With HSE, we obtain for monoclinic ZrAsO₄F (C2/m) a computed VBM–CBM gap of 6.50 eV.

Calculations on hexagonal scandium zinc germanide (Sc₂Zn₆Ge₃) (P6̄2m) with r²SCAN yield a computed VBM–CBM gap of 0.00 eV.

With r2SCAN+rVV10, we obtain for C8H10MnN4O6 (P21/c) a computed VBM–CBM gap of 2.20 eV.

With r2SCAN+rVV10, we obtain for orthorhombic titanium fluoride (TiF₄) (Pnma) a computed VBM–CBM gap of 4.82 eV.

With HSE, we obtain for monoclinic cerium thorium nitride (Ce₅ThN₆) (C2/m) a computed VBM–CBM gap of 0.00 eV.

With HSE, we obtain for monoclinic C₁₀H₁₃Cl₃CoN₄ (Cc) a computed VBM–CBM gap of 3.73 eV.

With HSE, we obtain for orthorhombic ThBi₂La₃HO₃ (Pmm2) (remark: without spin-orbit coupling) a computed VBM–CBM gap of 0.20 eV.

With PBEsol0, we obtain for trigonal CuAcTeO₆ (P312) (+3.6% [112̄0]/[0001] shear strain) a computed VBM–CBM gap of 3.22 eV.

With HSE, we obtain for rhombohedral bismuth nickel iron oxide (BiNi₂FeO₆) (R3) a computed VBM–CBM gap of 1.79 eV.

Calculations on hexagonal YbCuBi intermetallic (P6₃mc) with HSE yield a computed VBM–CBM gap of 0.00 eV.

With HSEsol, we obtain for TaAu3Zn2 (P4/mmm) a computed VBM–CBM gap of 0.00 eV.

Calculations on ilmenite CdSnO3 (R-3) with HSEsol yield a computed VBM–CBM gap of 2.62 eV. As measured, it has a band gap of 3.07 eV (ilmenite).

Calculations on PbCdSnS3 (P3m1) with HSE yield a computed VBM–CBM gap of 0.86 eV.

With GGA-PBEsol, we obtain for triclinic tantalum niobium oxide (Ta₃NbO₁₀) (P1) (uniaxial [100] strain of +1.5%) a computed VBM–CBM gap of 2.97 eV.

With r²SCAN, we obtain for hexagonal Ca₂Mg₃Ag intermetallic (P6₃/mmc) a computed VBM–CBM gap of 0.00 eV.

With HSE, we obtain for cubic cesium manganese iodide (Cs₂MnI₆) (Fm3̄m) a computed VBM–CBM gap of 0.00 eV.

Calculations on Ba3CmSe7 (Imm2) with HSE yield a computed VBM–CBM gap of 0.00 eV.

With GGA-PBEsol, we obtain for hexagonal BiK₃ (P6₃/mmc) (remark: doubtful: the gap is so narrow that the bands may be crossed or inverted) a computed VBM–CBM gap of 0.08 eV.

Calculations on trigonal Ce₂GeCl₂ (P3̄m1) with PBEsol+SOC yield a computed VBM–CBM gap of 0.00 eV.

With HSE, we obtain for inverse perovskite Sr₃GeO (Pnma) (under 4 GPa) a computed VBM–CBM gap of 0.71 eV.

With HSE, we obtain for tetragonal barium cobalt bromide (BaCoBr₄) (I4₁/amd) a computed VBM–CBM gap of 4.32 eV.

With HSE, we obtain for body-centered cubic Hg a computed VBM–CBM gap of 0.00 eV. As measured, Hg (solid) has a band gap of 0 eV (a metal, no gap).

Calculations on La2PdCu3 (Pmm2) with r²SCAN yield a computed VBM–CBM gap of 0.00 eV.

With PBEsol+DMFT, we obtain for rhombohedral SrLa₂Pd₉ intermetallic (R3̄m) (under 12 GPa) a computed VBM–CBM gap of 0.00 eV.

With HSE, we obtain for high quartz (SiO₂) a computed VBM–CBM gap of 7.50 eV. In experiments on SiO2 (amorphous, fused silica), the band gap is 9.0 eV (298 K).

With r²SCAN, we obtain for monoclinic calcium gold germanide (Ca₃Au₃Ge) (C2/m) a computed VBM–CBM gap of 0.00 eV.

Calculations on orthorhombic yttrium gallium phosphide (Y₂GaP) (Cmcm) with HSE yield a computed VBM–CBM gap of 0.00 eV.

With HSE, we obtain for hexagonal europium silver antimonide (EuAgSb) (P6₃/mmc) a computed VBM–CBM gap of 0.00 eV.

With HSE, we obtain for Ra4Mo3O10 (Immm) a computed VBM–CBM gap of 0.00 eV.

Calculations on tetragonal indium gallium aluminum antimonide (In₃Ga₂Al₂Sb₇) (I4̄m2) with DD-PBE0+SOC yield a computed VBM–CBM gap of 0.18 eV.

Calculations on tetragonal lead magnesium sulfide (Pb₃MgS₄) (P4/mmm) (+3% equibiaxial strain in (001), other strain components zero) with r²SCAN yield a computed VBM–CBM gap of 0.81 eV.

Calculations on cubic MoFe₄Ru intermetallic (F4̄3m) with HSE yield a computed VBM–CBM gap of 0.00 eV.